Computed values

Formula	Symmetry	Functional	Modulus of rigidity (G) [GPa]	E-modulus [GPa]
Mn2O(PO4)	C2/c	r2SCAN+U	64	166